Computed values

zinc-blende BeSe in F-43m by hybrid DFT (HSE06) → unit cell volume 136.6 Å³, number of atoms in the cell 8
cubic Be7Co4Nb3B in Fm-3m, No. 225 by DFT (r2SCAN) → unit cell volume (Z = 8) 1219 Å³
SrAl3 in Cmcm by DFT (r2SCAN) → cell volume V 385.0 Å³, number of formula units Z 4
monoclinic Hg3AsCl3 in Pm, No. 6 by DFT (r2SCAN) → unit cell volume 209.1 Å³, number of formula units Z 1
tetragonal Ga4InN5 in I-4m2, No. 119 by SevenNet-l3i5 (machine-learned potential) → conventional cell volume 251.3 Å³, number of formula units Z 2
tetragonal In2CuAsS2 in I-4m2, No. 119 by PET-OMAD-S (machine-learned potential) → conventional cell volume 277.3 Å³, number of formula units Z 2
rhombohedral ordered W1.5Mo1.5Al in R32, No. 155 by DFT (r2SCAN) → conventional cell volume (hexagonal axes) 365.6 Å³, number of atoms in the cell 24, volume per atom 15.23 Å³
TaNb15B16 in Cmm2 by DFT (r2SCAN) → unit cell volume 730.2 Å³, number of atoms in the cell 64